Q: What does BEEF-vdW give for P3 Y2 Zr1 in I4/mmm?
A: The conventional cell volume (12 atoms) is 253.6 Å³.

Q: What does DFT-PBEsol give for Ca1 Ga2 Rh3 in P6/mmm?
A: The conventional cell volume (6 atoms) is 100.9 Å³.

Q: What does DFT-r2SCAN give for N4 Nb2 Zr1 in Cmcm?
A: The conventional cell volume (Z = 4) is 314.4 Å³ and the volume per atom is 11.23 Å³.

Task: estimate the DFT-r2SCAN result for Mn1 Te2 Ti1 in P-6m2.
Answer: conventional cell volume 94.36 Å³ and number of formula units Z 1

Task: estimate the DFT-r2SCAN result for CuB3SeS3 in C2/m.
Answer: conventional cell volume (Z = 4) 481.0 Å³

Task: estimate the PET-OMat-S (machine-learned potential) result for Ta3W2CN4 in P3m1.
Answer: conventional cell volume 108.0 Å³ and number of atoms in the cell 10

Task: estimate the PET-OMat-S (machine-learned potential) result for Cl6 Cr1 K3 Na1 in R-3m.
Answer: conventional cell volume (hexagonal axes, Z = 3) 992.2 Å³

Task: estimate the DFT-r2SCAN result for N4 Si1 Ti2 in Pnma.
Answer: conventional cell volume 289.5 Å³ and number of formula units Z 4